Computed values

Formula & Space group & Case & Theory & Remark & Result & experimental value \\
\hline
Ni$_{2}$PdNpO$_{8}$ & Cmmm, No. 65 & - & r²SCAN+U & - & magnetic moment 0.42 μB/atom & - \\
Al$_{2}$SiO$_{5}$ & Cmcm, orthorhombic & - & DFT-r2SCAN & - & density 3.66 g/cm³; energy above competing phases 111 meV/atom; cohesive energy 6.35 eV/atom & Al2SiO5 (phase not stated): density = 3.145 g/cm³ \\
barium hexafluoronickelate(IV) & R$\bar{3}$m, rhombohedral & - & r²SCAN+U & - & energy above hull 27 meV/atom; density 4.71 g/cm³ & - \\
Pm-3m Sr3SnO(111) on P63/mmc MoTe2(0001) & - & - & r²SCAN+rVV10 & this method failed a lab check: work of separation & work of separation 0.90 J/m² & - \\
titanium mononitride & - & - & DFT-r2SCAN & - & highest phonon energy 74 meV & - \\
Ge$_{2}$ON$_{2}$ & Cmc2$_{1}$, orthorhombic & holes & r²SCAN with spin–orbit coupling & - & highest power factor over relaxation time (300 K) 13 ×10¹⁰ W/(m K² s); highest power factor over relaxation time (600 K) 27 ×10¹⁰ W/(m K² s); highest power factor over relaxation time (900 K) 34 ×10¹⁰ W/(m K² s) & - \\
I4/mcm CoSn2(101) on R-3 ZnPtF6(01-12) & - & - & r²SCAN+rVV10 with HSE06 band edges & this method failed a lab check: a barrier's change between two metals on one substrate & electron barrier 0.68 eV; hole barrier 3.58 eV & - \\
YScTe2Se2 & P-1 & - & DFT-r2SCAN & - & formation energy -1.52 eV/atom & - \\
BaUNpS6 & P-31c & - & r²SCAN+rVV10 & - & field gradient Vzz (Ba) 1.87 ×10²¹ V/m²; field gradient's asymmetry (Ba) 0.01; quadrupole coupling size (Ba) 10.7 MHz; highest NQR line (Ba) 5.33 MHz; field gradient Vzz (S) 0.94 ×10²¹ V/m²; field gradient's asymmetry (S) 0.88 & - \\
As$_{2}$Te$_{2}$S & R$\bar{3}$m, rhombohedral & holes & r²SCAN with spin–orbit coupling & The undoped crystal's own electrons and holes change the coefficient by 10 μV/K or more up to 10¹⁸ per cm³ at 600 K and up to 10¹⁹ at 900 K, and the second set's often at heavier doping and lower temperature too. Those values hang on the gap, and on giving electrons and holes the same relaxation time. r2SCAN usually makes a gap too narrow. HSE06 gives these bands a gap of 0.81 eV & highest power factor over relaxation time (300 K) 28 ×10¹⁰ W/(m K² s); highest power factor over relaxation time (600 K) 74 ×10¹⁰ W/(m K² s); highest power factor over relaxation time (900 K) 110 ×10¹⁰ W/(m K² s) & - \\
Al$_{3}$Mn$_{4}$W & P4/mmm, tetragonal & - & DFT-r2SCAN & - & interband ε2 (3 eV) 18; interband ε2 (5 eV) 9.4 & - \\
Bi4TaO8Cl & P4/mmm & - & r²SCAN shifted to the HSE06 gap & - & refractive index at long wavelengths 2.42; electronic permittivity 5.84; refractive index at 589 nm 2.52; birefringence at long wavelengths 0.115; birefringence at 589 nm 0.117; onset of direct absorption at 1 per μm 2.93 eV & - \\
RhPdF$_{6}$ & R$\bar{3}$, rhombohedral & - & DFT-r2SCAN & - & mean on site force constant (Pd) 369 N/m; mean on site force constant (Rh) 585 N/m; mean on site force constant (F) 138 N/m & - \\
ordered GaAs$_{0.25}$P$_{0.75}$ & P$\bar{4}$3m, cubic & Mn on the Ga site & r²SCAN with HSE06 band edges & - & zero phonon line (electron capture at charge 0) 1.57 eV; relaxation energy (electron capture at charge 0) 0.17 eV; mean phonon energy (electron capture at charge 0) 30 meV; emission peak if radiative (electron capture at charge 0) 1.39 eV & - \\
Hg$_{2}$TlRbSb$_{2}$ & P$\bar{3}$m1, trigonal & - & vdW-DF2 & - & bulk modulus 18 GPa & - \\
potassium hexafluororuthenate(V) & R$\bar{3}$m, rhombohedral & - & DFT-r2SCAN & - & nearest neighbours (Ru–F) 1.87 Å; nearest neighbours (K–F) 2.84 Å & - \\